1. LiTa3O8 (C2/c), O vacancy, site 8f at 0.15 0.05 0.06: hybrid DFT (HSE06) (remark: further charges may be stable) (2+/1+) level relative to the valence band maximum 3.90 eV, (2+/1+) level's depth below the conduction band minimum 1.08 eV, (1+/0) level relative to the valence band maximum 3.99 eV, donor ionization energy (1+/0) 0.99 eV
2. VRuIr6 intermetallic (P4/mmm): DFT (r2SCAN) ε1 at 633 nm -10, Im(ε) at 633 nm 44
3. arsenopyrite-type RhSb2: DFT (r2SCAN) calculated min. direct gap 0.18 eV, calculated band gap with SOC 0.07 eV
4. FeCoPd2 (Cm): DFT (r2SCAN) net magnetic moment μ 1.45 μB per atom
5. K3BiHg2O6 (potassium bismuth mercury oxide) (C2/m): DFT (r2SCAN) Hg 5d orbital occupancy per atom 9.8, centre of gravity of the occupied Hg 5d states with respect to the top of the valence band -5.54 eV, O 2p orbital occupancy per atom 5.1, centre of gravity of the occupied O 2p states with respect to the top of the valence band -1.84 eV
6. Ba3NbS9SrTa (P3m1): hybrid DFT (HSE06) cell volume per atom 27.3 A^3/atom
7. Ta2RhIrSn2 intermetallic (Pm): r2SCAN with spin–orbit coupling VB spin splitting 7 meV, spin-splitting parameter α of the valence band 0.13 eV Å, conduction-electron spin splitting 0.00 meV, spin-splitting coefficient αCB 0.10 eV Å
8. MgMn3Fe3P4 (P-6m2): DFT (r2SCAN) Vzz(Mg) 0.01 ×10²¹ V/m², Vzz(Mn) -4.53 ×10²¹ V/m², (Vxx − Vyy)/Vzz at the Mn site 0.07, absolute value of the nuclear quadrupole coupling constant of manganese 36.1 MHz, highest zero-field quadrupole resonance frequency of the Mn nuclei 10.8 MHz, Vzz(Fe) 4.45 ×10²¹ V/m²
9. MgCdS2 (Pmc21): DFT (PBEsol) formation energy from the elements -1.04 eV/atom
10. Hf3Au2In3 intermetallic (P-62m): DFT (r2SCAN) Vzz(Hf) 18.7 ×10²¹ V/m², absolute value of the nuclear quadrupole coupling constant of hafnium 1523 MHz, Vzz(In) -8.97 ×10²¹ V/m², (Vxx − Vyy)/Vzz at the In site 0.90
11. CdGa2Se2 (cadmium gallium selenide) (R-3m): DFT (r2SCAN) magnitude of the exchange splitting of the conduction band edge 0.00 eV, splitting between the lowest and next conduction bands at the conduction band minimum 1.53 eV, smallest energy separation to the next band among states near the valence band maximum 2.85 eV, mh* along the lightest direction 0.44 mₑ, maximum eigenvalue of the hole effective-mass tensor 3.00 mₑ, depth of the highest opposite-spin valence state below the valence band maximum 0.00 eV
12. Rb2PdC2 (rubidium palladium carbide) (P-3m1), (11-20) facet, Rb2PdC2-terminated, with Rb2PdC2 beneath, from the bulk band edges: hybrid DFT (HSE06) surface IP 3.40 eV
13. VNi3 on diamond(001): r2SCAN with HSE06 band edges (remark: this method failed its lab check) n-type Schottky barrier height 4.34 eV, p-type Schottky barrier height 0.96 eV
14. BaSr3Mn4O12 (P-6m2): r2SCAN+U shifted to the HSE06 gap absorption threshold for vertical transitions at α = 1 μm⁻¹ 3.72 eV, calculated absorption onset energy minus bandgap 0.23 eV, absorption threshold for vertical transitions at α = 10 μm⁻¹ 3.88 eV, absorption coefficient at 589 nm from direct transitions 0.00 per μm, ideal PCE at 0.5 μm absorber thickness (direct transitions only) 0.6 %
15. Li2PdH4 (lithium palladium hydride) (I4/mmm): DFT (r2SCAN) directionally averaged hole effective mass (harmonic mean) 1.409 mₑ
16. Ti4N5 (I4/m): DFT (r2SCAN) (remark: without LO-TO splitting) maximum zone-center phonon frequency (no LO-TO splitting) 639 cm-1